W<sub>3</sub>CuSr<sub>8</sub>O<sub>18</sub> (P-1, #2); r2SCAN+U; E<sub>f</sub> -2.80 eV per atom
α-Al<sub>2</sub>BaGe<sub>2</sub>; r²SCAN; elastic tensor component C<sub>44</sub> 36.5 GPa; elastic tensor component C<sub>55</sub> 36.3 GPa; elastic tensor component C<sub>66</sub> 44.8 GPa